DFT results

Calculations on the (10-11) facet of Ru2SrO6 (space group P-31m, no. 162) (terminated by 2 O over Ru, from the bulk band edges) with r²SCAN yield a surface electron affinity of 5.00 eV.
With r²SCAN+rVV10, we obtain for the (0001) facet of Cu3CsS2 (space group P-3m1, no. 164) (terminated by half a layer of Cs over S, from the bulk band edges) a surface electron affinity of 1.10 eV.
Calculations on the (100) facet of RuTaSb (space group F-43m, no. 216) (terminated by half a layer of Ru over TaSb, from the bulk band edges) with HSE06 yield a surface electron affinity of 3.28 eV.
With r²SCAN, we obtain for a sheet of SnGeSTe (space group Pm) (2 layers) (remark: doubtful) a surface electron affinity of 4.73 eV.
Calculations on the (11-20) surface of CsRbY2Se4 (space group P-6m2) (6.3 Å film) with r²SCAN yield a surface electron affinity of 2.21 eV.
With r²SCAN, we obtain for the (31-1) facet of Ti3Ba2O8 (space group C2/m, no. 12) (terminated by O over O and Ti, from the bulk band edges) a surface electron affinity of 2.80 eV.
With r²SCAN+U, we obtain for the (001) facet of PbCrO4B (space group Pnma, no. 62) (terminated by Pb over B, 2 O and O, from the bulk band edges) a surface electron affinity of 1.45 eV.
Calculations on the (101) facet of lutetium tantalate (LuTaO4) (space group I41/a, no. 88) (terminated by O over Lu, from the bulk band edges) with r²SCAN yield a surface electron affinity of 1.12 eV.
With r²SCAN, we obtain for the (110) facet of ZnSr2Ge2O7 melilite (terminated by GeO over 2 O, from the bulk band edges) a surface electron affinity of 3.01 eV.
Calculations on the (110) facet of BeAg2SiTe4 (space group I-4, no. 82) (terminated by half a layer of AgBe over Te, from the bulk band edges) with HSE06 yield a surface electron affinity of 3.99 eV.
With HSE12, we obtain for the (010) facet of BiSrO2Br (space group P21/m, no. 11) (4.2 Å thick layer) a surface electron affinity of 2.46 eV.
Calculations on the (001) facet of lanthanum oxysulfate (La2O2(SO4)) (space group C2/c, no. 15) (terminated by La over O, from the bulk band edges) with HSE06 yield a surface electron affinity of -0.89 eV.
Calculations on the (010) facet of laurionite-type SrHOI (8.4 Å thick layer) with PBEsol yield a surface electron affinity of 1.72 eV.
Calculations on the (100) surface of La2HfSe5 (space group Pnma) (ending in HfSe over 2 Se, from the bulk band edges) with HSE06 yield a surface electron affinity of 4.33 eV.
With PBEsol+D3, we obtain for the (010) facet of SnAu2SrS4 (space group I222, no. 23) (19.0 Å thick layer) a surface electron affinity of 4.06 eV.
With r²SCAN+rVV10, we obtain for the (11-1) facet of Zn2Cd2TeSe3 (space group C2, no. 5) (terminated by CdSe over ZnSe, from the bulk band edges) a surface electron affinity of 4.46 eV.
With r²SCAN, we obtain for the (11-20) surface of HgAsP (space group R3m) (5.2 Å film) a surface electron affinity of 3.56 eV.
Calculations on the (100) facet of strontium zinc oxide (SrZnO2) (space group Pnma, no. 62) (8.7 Å thick layer) with r²SCAN (remark: doubtful: the cells may differ in a second way, such as a distortion that only some of them made, so their differences needn't come from the stated change) yield a surface electron affinity of 3.52 eV.
Calculations on the (110) facet of γ-tantalum oxynitride (terminated by O over N, from the bulk band edges) with r²SCAN yield a surface electron affinity of 4.16 eV.
With HSE06, we obtain for the (010) surface of BaSi6N8 (space group Imm2) (ending in 2 N over N, from the bulk band edges) a surface electron affinity of 2.10 eV.
With HSE06, we obtain for the (0001) surface of GaRhO3 (space group R-3) (ending in Ga over 3 O, from the bulk band edges) a surface electron affinity of 3.45 eV.
With HSE06, we obtain for the (101) facet of GaAg2BSe4 (space group I-4, no. 82) (terminated by Se over Ga, from the bulk band edges) a surface electron affinity of 4.05 eV.
With HSE06, we obtain for the (100) surface of Cd2ZnTe3 (space group C2) (20.2 Å film) a surface electron affinity of 3.78 eV.
Calculations on the (110) facet of GdLa15O24 (space group C2, no. 5) (terminated by LaO2 over La3O4, from the bulk band edges) with r²SCAN yield a surface electron affinity of 0.43 eV.